DFT results

r2SCAN+rVV10 run on Bi3Sc4 (I-43d, No. 220) finished: net magnetic moment = 3.00 μB per formula unit
rev-vdW-DF2 run on CdAl2Te4 (P-3m1) finished: net magnetic moment = 0.00 μB per formula unit
r²SCAN run on TiFe2B2 (Pmm2) (remark: the magnetic order is undecided) finished: net magnetic moment = 5.22 μB per formula unit
r²SCAN run on GaZnPt2 (P4/mmm, No. 123) finished: net magnetic moment = 0.00 μB per formula unit
r2SCANh run on W4Te11SeO48 (P-1, No. 2) finished: net magnetic moment = 0.00 μB per formula unit
r2SCAN+U run on V2MnMgO6 (P1, No. 1) finished: net magnetic moment = 7.0 μB per formula unit
PBE run on Be3Mn (Cmmm, No. 65) finished: net magnetic moment = 0.00 μB per formula unit
r2SCAN-L run on Ti3KO6 (P2_1/m, No. 11) (remark: another spin order may be lower) finished: net magnetic moment = 1.0 μB per formula unit
r²SCAN run on Hf2LuO5I (P2_1/c, No. 14) finished: net magnetic moment = 0.00 μB per formula unit
rVV10 run on Co3YB2 (P6/mmm, No. 191) finished: net magnetic moment = 0.00 μB per formula unit
PBEsol run on Ti4C3 (R-3m) finished: net magnetic moment = 0.00 μB per formula unit
r²SCAN run on LaH2S2I (P2_1/m, No. 11) finished: net magnetic moment = 0.00 μB per formula unit
r²SCAN run on PdAgGa2 (P-3m1) finished: net magnetic moment = 0.00 μB per formula unit
r²SCAN run on HBO2 (Cc, No. 9) finished: net magnetic moment = 0.00 μB per formula unit
LDA run on FeCdGe2As4 (I-4) (remark: another spin order may be lower) finished: net magnetic moment = 3.5 μB per formula unit
PBEsol run on NbYBa2O6 (Fm-3m, No. 225) finished: net magnetic moment = 0.00 μB per formula unit
r²SCAN run on FeCoB2 (P21/m) (remark: other calculations of this phase find no net moment) finished: net magnetic moment = 1.23 μB per formula unit
r²SCAN run on MoTi7N8 (P4/mmm, No. 123) finished: net magnetic moment = 0.00 μB per formula unit
r²SCAN run on Ta2Hf4Sc2C7 (P-3m1, No. 164) finished: net magnetic moment = 0.00 μB per formula unit
PBE run on MnCa2GeSi2 (Fddd, No. 70) (remark: another spin order may be lower) finished: net magnetic moment = 3.50 μB per formula unit
r²SCAN run on HfTi4S8 (R-3m) finished: net magnetic moment = 0.88 μB per formula unit
r²SCAN run on Al3Ni4Si (P2_1, No. 4) finished: net magnetic moment = 0.00 μB per formula unit
r²SCAN run on CaMg2As2 (P-3m1) finished: net magnetic moment = 0.00 μB per formula unit
rev-vdW-DF2+U run on TaFeBa2O6 (P4/mmm, No. 123) (remark: not the ground state) finished: net magnetic moment = 5.00 μB per formula unit